Simulation summary

optB88-vdW run on Al2InYGa2N6 in Cm finished: unit cell volume = 261.9 Å³, number of atoms in the cell = 24, volume per atom = 10.91 Å³
PBEsol run on Cu2NaPSe3S in Cm finished: unit cell volume (16 atoms) = 333.2 Å³, volume per atom = 20.82 Å³
r2SCAN run on orthorhombic YF3 in Pnma finished: unit cell volume (Z = 4) = 191.5 Å³
r2SCAN run on Mo2WTi3B4 in Amm2 finished: cell volume = 225.8 Å³, number of formula units Z = 2
HSE06 run on Cd3Be2STe4 in Imm2 finished: cell volume (20 atoms) = 547.4 Å³
r2SCAN run on PdPbBN in P4/nmm finished: cell volume = 120.0 Å³, number of atoms in the cell = 8
LDA run on α-cristobalite SiO2 finished: unit cell volume (Z = 4) = 166.1 Å³, volume per atom = 13.84 Å³
revPBE run on Cs-I finished: cell volume V = 258.4 Å³, number of atoms in the cell = 2, volume per atom = 129.2 Å³
r2SCAN run on Hf2Si in P-62m finished: volume of the conventional unit cell (Z = 3) = 169.7 Å³
r2SCAN+rVV10 run on InCo2Nb2 in P4/mbm finished: conventional cell volume (10 atoms) = 150.3 Å³, volume per atom = 15.03 Å³
RPBE run on β-tungsten oxide (W10O29) finished: cell volume (Z = 2) = 1130 Å³, volume per atom = 14.49 Å³
r2SCAN run on RuTi3S6 in R-3 finished: unit cell volume (hexagonal axes) = 512.1 Å³, number of formula units Z = 3
r2SCAN run on VPd3Pt4 in C2/m finished: unit-cell volume (16 atoms) = 236.0 Å³, volume per atom = 14.75 Å³
LDA run on Sc2Ge2Se5 in P-3m1 finished: volume of the conventional unit cell (Z = 1) = 197.6 Å³
PBE run on GaInSe2 in P2/m finished: unit-cell volume = 287.7 Å³, number of atoms in the cell = 12
r2SCAN+D4 run on Hf3Se2 in I4/mmm finished: unit cell volume = 214.7 Å³, number of formula units Z = 2
r2SCAN run on TlCo2Lu in Pmma finished: cell volume (Z = 2) = 142.6 Å³, volume per atom = 17.82 Å³
PBE run on In in I4/mmm finished: cell volume V (2 atoms) = 55.03 Å³
MACE-MPA-0 (machine-learned potential) run on Pt3Cs2Se4 in Fmmm finished: unit cell volume = 1126 Å³, number of atoms in the cell = 36
PBEsol run on Cu2ZnPbTe4 in Fmm2 finished: volume of the unit cell (32 atoms) = 922.2 Å³
r2SCAN run on In2ZrHfSc4 in I4/mmm finished: unit cell volume = 367.4 Å³, number of formula units Z = 2
r2SCAN+rVV10 run on Mg7La in Immm finished: volume of the unit cell = 397.0 Å³, number of formula units Z = 2, volume per atom = 24.81 Å³
LDA run on cubic diamond (C) finished: volume of the unit cell (8 atoms) = 43.92 Å³, volume per atom = 5.489 Å³
r2SCAN+rVV10 run on Co2NbB4 in Immm finished: volume of the unit cell (14 atoms) = 116.8 Å³, volume per atom = 8.341 Å³